Computed values

r²SCAN run on LiSi₂BO₆ [Ibam] finished: electron effective mass for density of states calculations = 0.57 m₀, Nc at 300 K = 1.1e+19 per cm³, energy distance from the lowest conduction band to the next = 2.49 eV, effective mass of a hole (m*h) = 3.1 m₀, density of states effective mass of holes = 3.7 m₀, effective density of states in the valence band at 300 K = 1.8e+20 per cm³
r²SCAN run on Ni₉AlAs₂ [P4/mmm] finished: 400–700 nm absorption cross section per volume of a sphere in water in the small-particle limit = 18 μm²/μm³, 700–1350 nm absorption cross section per volume of a sphere in water in the small-particle limit = 2.3 μm²/μm³
r2SCAN+rVV10 run on CsBiIn₂Br₆ [R3] finished: hole eff. mass (ab plane) = 0.64 m₀, mh* along c = 1.2 m₀
r2SCAN+rVV10 run on C₁₂H₂₀MnN₆O₈S₂ [C2/m] finished: avg. Bader vol. (Mn) = 10.0 Å³, avg. Bader vol. (C) = 10.0 Å³, avg. Bader vol. (O) = 16.9 Å³, avg. Bader vol. (N) = 12.6 Å³, avg. Bader vol. (H) = 4.3 Å³, avg. Bader vol. (S) = 32.0 Å³
r²SCAN run on La₆Co₃Cu [P2₁/m] finished: EFG Vzz (Cu) = -1.13 ×10²¹ V/m², Cu quadrupolar asymmetry parameter ηQ = 0.99, unsigned quadrupole coupling constant (QCC) of Cu = 6.00 MHz, max. NQR freq. (Cu) = 3.46 MHz
r²SCAN run on Hf₂Pd₃Zn [P4mm] finished: dNN(Hf–Pd) = 2.72 Å, dNN(Pd–Zn) = 2.73 Å
r2SCAN+rVV10 run on Nb₂NiSe₄S₂ [C2/m] finished: dNN(Ni–S) = 2.19 Å, dNN(Ni–Se) = 2.32 Å, dNN(Nb–S) = 2.49 Å, dNN(Nb–Se) = 2.60 Å
HSE06 with spin–orbit coupling run on magnesium orthotitanate [P4₁22], conduction electrons finished: Seebeck coefficient at 900 K and a carrier concentration of 1e+18 cm⁻³ = -826 uV/K, Seebeck coefficient at 900 K and a carrier concentration of 1e+19 cm⁻³ = -627 uV/K, Seebeck coefficient at 900 K and a carrier concentration of 1e+20 cm⁻³ = -429 uV/K, Seebeck coefficient at 900 K and a carrier concentration of 1e+21 cm⁻³ = -235 uV/K